Sr2PdAg [P21/m] by r²SCAN -> cell volume V (Z = 2) 234.2 Å³
CaLa2RhS5O [P1, No. 1] by SevenNet-0 (machine-learned potential) -> volume of the unit cell 213.8 Å³, number of atoms in the cell 10, volume per atom 21.38 Å³
Hg2W3O8 [P63mc, No. 186] by r2SCAN+U -> unit cell volume (Z = 2) 335.7 Å³, volume per atom 12.91 Å³
NaHS [R3m, No. 160] by r²SCAN -> cell volume (hexagonal axes, Z = 3) 153.5 Å³
Ga4PBi2Sb [P-42m, No. 111] by rMS-RPBEl -> volume of the unit cell 227.0 Å³, number of atoms in the cell 8, volume per atom 28.38 Å³
Tl2NiPdF6 [Fm-3m, No. 225] by r2SCAN+U -> unit cell volume (40 atoms) 589.2 Å³
ScSiS3 [P-31m] by PET-OMAD-S+D3(BJ) (machine-learned potential) -> cell volume V 195.2 Å³, number of formula units Z 2
FeRuRh10 [C2/m, No. 12] by PBEsol (remark: not the ground state) -> cell volume V (24 atoms) 320.5 Å³
YAl2 [Fd-3m, No. 227] by B3LYP -> volume of the unit cell 494.9 Å³, number of formula units Z 8, volume per atom 20.62 Å³
Hf4Bi7Sb [I-42m] by PBEsol -> volume of the conventional unit cell (Z = 2) 621.9 Å³, volume per atom 25.91 Å³
Na2Nb2Se3O [P3m1, No. 156] by HSE06 -> cell volume V (Z = 1) 140.8 Å³
RbGaCuN2 [P-4m2, No. 115] by LDA -> conventional cell volume (Z = 1) 82.81 Å³, volume per atom 16.56 Å³